First-principles data

Lu3C2 in P-3m1, #164 by MACE-MPA-0 (machine-learned potential) (remark: without LO-TO splitting) → ω_max(Γ) 451 1/cm
AlGa2PAs2 in I-4m2, #119, uniaxial strain ∥ [100]: +2% by r2SCAN (remark: without LO-TO splitting) → ω_max(Γ) 389 1/cm
Ca4GeTe5 in I4/mmm, #139 by PBEsol (remark: without LO-TO splitting) → ω_max(Γ) 190 1/cm
Sr2TaNbO7 in Cm, #8, (001)-plane biaxial strain: -1.5% by r2SCAN (remark: without LO-TO splitting) → ω_max(Γ) 884 1/cm
Bi4MnS7 in C2/m, #12 by r2SCAN (remark: without LO-TO splitting) → ω_max(Γ) 296 1/cm
In2TaNbO8 in P2, #3, (010) plane strained biaxially by +1.5%, remaining dimensions unchanged by r2SCAN (remark: without LO-TO splitting) → ω_max(Γ) 787 1/cm
monoclinic CoC2O4·2H2O by r2SCAN+U+rVV10 (remark: without LO-TO splitting) → ω_max(Γ) 3488 1/cm
CsRbBr2F2 in I4mm, #107, under 2 GPa by r2SCAN (remark: without LO-TO splitting) → ω_max(Γ) 297 1/cm
ordered Cd0.5Zn0.5Se in P-4m2, #115 by r2SCAN+rVV10 (remark: without LO-TO splitting) → ω_max(Γ) 203 1/cm
La3Pb7 in Cmmm by PBEsol (remark: without LO-TO splitting) → ω_max(Γ) 128 1/cm
CuNiSb in F-43m, #216 by MACE-MPA-0 (machine-learned potential) (remark: without LO-TO splitting) → ω_max(Γ) 198 1/cm
BeHg3STe3 in Amm2, #38 by PBEsol (remark: without LO-TO splitting) → ω_max(Γ) 461 1/cm
CdHgZn2S4 in Pm, #6 by SevenNet-l3i5+D3(BJ) (machine-learned potential) (remark: without LO-TO splitting) → ω_max(Γ) 312 1/cm
VRe2O9 in Cmc21 by r2SCAN+U+rVV10 (remark: without LO-TO splitting) → ω_max(Γ) 1081 1/cm
Ga4N3P in P-43m by PBEsol (remark: without LO-TO splitting) → ω_max(Γ) 553 1/cm
ZrTiVS6 in P3m1, #156 by rVV10 (remark: without LO-TO splitting) → ω_max(Γ) 365 1/cm
NiAgAl in Cmcm, #63, fixed NiCuAl cell by PET-OMat-S (machine-learned potential) (remark: doubtful: it relaxed to a cell whose proportions differ from the given one's by over 8%; without LO-TO splitting) → ω_max(Γ) 402 1/cm
BaGeV2O8 in P-3, #147 by r2SCAN (remark: without LO-TO splitting) → ω_max(Γ) 970 1/cm
BAsO4 in F-43m, on the lattice of BNbO4 by r2SCAN (remark: without LO-TO splitting) → ω_max(Γ) 904 1/cm
Ti2MoNi in P4/mmm, #123 by PBEsol (remark: without LO-TO splitting) → ω_max(Γ) 309 1/cm
Pb2BiSbSe5 in Cm, on the lattice of Sn2BiSbSe5 by PBEsol (remark: without LO-TO splitting) → ω_max(Γ) 165 1/cm
Sn6PbSi3 in R3m, on the lattice of Sn6GeSi3 by PBEsol (remark: without LO-TO splitting) → ω_max(Γ) 341 1/cm
AgAlGeSe4 in I-4, #82 by LDA (remark: without LO-TO splitting) → ω_max(Γ) 363 1/cm
zinc metasilicate (ZnSiO3) in R32, #155, (0001)-plane biaxial strain: -1% by PBEsol (remark: without LO-TO splitting) → ω_max(Γ) 812 1/cm